Calculated properties

Q: What does r2SCAN give for orthorhombic PrScO₃?
A: The ε_inf is 4.55.

Q: What does HSE06 give for B2 Se6 Sr1 (No. 36)?
A: The ε_inf is 5.39, the optical refractive index is 2.32, the birefringence magnitude is 0.359, the below-bandgap Fresnel reflectance is 0.158 and the αel is 31.3 Å³ per formula unit.

Q: What does HSE06 give for dolomite CaMg(CO3)2 (R-3)?
A: The ε_inf is 2.57.

Q: What does HSE06 give for Cu2 Er2 O5 (No. 33)?
A: The ε_inf is 4.00, the optical refractive index is 2.00, the birefringence magnitude is 0.108, the below-bandgap Fresnel reflectance is 0.111 and the αel is 13.6 Å³ per formula unit.

Q: What does r2SCAN and r2SCAN+rVV10 give for Al1 Bi1 Cu2 Se4 (No. 121)?
A: The ε_inf is 9.73, the ε_ion is 3.94, the optical refractive index is 3.12, the birefringence magnitude is 0.288, the below-bandgap Fresnel reflectance is 0.265 and the αel is 34.3 Å³ per formula unit.

Q: What does HSE06 give for F6 Ge2 Zn1 (No. 15)?
A: The ε_inf is 2.33, the optical refractive index is 1.53, the birefringence magnitude is 0.048, the below-bandgap Fresnel reflectance is 0.043 and the αel is 11.1 Å³ per formula unit.

Q: What does PBEsol+U give for La5 O12 V2 (No. 5)?
A: The ε_inf is 5.02, the ε_ion is 17.5, the optical refractive index is 2.24, the birefringence magnitude is 0.195, the below-bandgap Fresnel reflectance is 0.147 and the αel is 38.2 Å³ per formula unit.

Task: estimate the HSE06 result for Y2Zr2O7 (Fd-3m).
Answer: ε_inf 4.11, optical refractive index 2.03, birefringence magnitude 0.000, below-bandgap Fresnel reflectance 0.115 and αel 17.5 Å³ per formula unit

Q: What does r2SCAN and r2SCAN+rVV10 give for HgZnSe2 (P-4m2)?
A: The ε_inf is 9.16, the ε_ion is 8.28, the optical refractive index is 3.03, the birefringence magnitude is 0.081, the below-bandgap Fresnel reflectance is 0.253 and the αel is 17.8 Å³ per formula unit.

Task: estimate the HSE06 result for Ag1 Cr1 S4 Ti1 (No. 8).
Answer: ε_inf 10.0, optical refractive index 3.17, birefringence magnitude 0.602, below-bandgap Fresnel reflectance 0.270 and αel 23.7 Å³ per formula unit

Task: estimate the r2SCAN+U and HSE06 result for Mg1 O6 Si2 V1 (No. 15).
Answer: ε_inf 2.90, ε_ion 3.30, optical refractive index 1.70, birefringence magnitude 0.016, below-bandgap Fresnel reflectance 0.068 and αel 10.3 Å³ per formula unit

Q: What does HSE06 give for O8 Rb3 Ta1 (No. 121)?
A: The ε_inf is 2.53, the optical refractive index is 1.59, the birefringence magnitude is 0.018, the below-bandgap Fresnel reflectance is 0.052 and the αel is 16.2 Å³ per formula unit.

Task: estimate the r2SCAN result for SrCa2BN3 (P4/mmm).
Answer: ε_inf 4.94, ε_ion 11.0, optical refractive index 2.22, birefringence magnitude 0.374, below-bandgap Fresnel reflectance 0.144 and αel 15.0 Å³ per formula unit

Task: estimate the r2SCAN result for Al1 In3 O6 (No. 148).
Answer: ε_inf 4.00, ε_ion 6.72, optical refractive index 2.00, birefringence magnitude 0.025, below-bandgap Fresnel reflectance 0.111 and αel 14.1 Å³ per formula unit

Q: What does r2SCAN and r2SCAN+rVV10 give for Ba1 P3 (No. 12)?
A: The ε_inf is 8.86, the ε_ion is 5.11, the optical refractive index is 2.98, the birefringence magnitude is 0.315, the below-bandgap Fresnel reflectance is 0.247 and the αel is 17.0 Å³ per formula unit.

Q: What does HSE06 give for C₄H₄CuN₄O₆ (No. 53)?
A: The ε_inf is 2.76, the optical refractive index is 1.66, the birefringence magnitude is 0.078, the below-bandgap Fresnel reflectance is 0.062 and the αel is 17.2 Å³ per formula unit.